Calculated properties

CuTi(PO4)2 (space group P21/m) / HSE06 / calculated least direct gap: 4.10 eV
Ba2PtO4 (space group No. 142) / HSE06 / calculated least direct gap: 1.13 eV / calculated band gap with spin-orbit coupling: 1.15 eV / calculated least direct gap with spin-orbit coupling: 1.15 eV
Rb2Na2PuSe4 (space group C2/m) / r2SCAN+rVV10 / calculated least direct gap: 0.83 eV / calculated band gap with spin-orbit coupling: 0.64 eV
Na2CaZrSi2O7F2 (space group P21/c) / r2SCAN / calculated least direct gap: 5.60 eV
ScSe2 (space group P-1) / HSE06 / calculated least direct gap: 2.31 eV / calculated band gap with spin-orbit coupling: 1.61 eV
strontium metatantalate (space group No. 123) / r2SCAN / calculated least direct gap: 3.25 eV / calculated band gap with spin-orbit coupling: 2.61 eV; vs expt.: SrTa2O6 (orthorhombic, Pnma): band gap 4.4 eV
Ba4YSbO8 (space group No. 65) / r2SCAN / calculated least direct gap: 3.83 eV / calculated band gap with spin-orbit coupling: 3.63 eV
Ag3TaO4 (space group No. 91) / r2SCANh / calculated least direct gap: 2.31 eV / calculated band gap with spin-orbit coupling: 1.99 eV / density: 8.43 g/cm³ / energy above competing phases: 48 meV/atom
C13H11NO3S (space group No. 2) / HSE06 / calculated least direct gap: 2.83 eV / calculated band gap with spin-orbit coupling: 2.77 eV
Sr2CoMoO6 (space group No. 2) / HSE06 / calculated least direct gap: 2.59 eV
La2ZrO5 (space group Pnma) / HSE06 / calculated least direct gap: 5.61 eV
Ba(ClO4)2·3H2O (space group No. 176) / HSE06 / calculated least direct gap: 7.76 eV / calculated band gap with spin-orbit coupling: 7.71 eV
Cs2HfBr4F2 (space group No. 139) / HSE06 / calculated least direct gap: 4.55 eV / calculated band gap with spin-orbit coupling: 4.50 eV / calculated least direct gap with spin-orbit coupling: 4.52 eV
Sr3Sc2TeO9 (space group P-3m1) / GW (G0W0 from r2SCAN) / calculated least direct gap: 5.89 eV / quasiparticle weight at valence top: 0.77 / quasiparticle weight at conduction bottom: 0.82 / calculated band gap with spin-orbit coupling: 5.84 eV / calculated least direct gap with spin-orbit coupling: 5.89 eV
Ca2(HF)2(AsF6)(HF2)2F (space group No. 95) / HSE06 / calculated least direct gap: 8.00 eV / calculated band gap with spin-orbit coupling: 8.00 eV
Na2LaAlS4 (space group No. 121) / r2SCAN / calculated least direct gap: 2.66 eV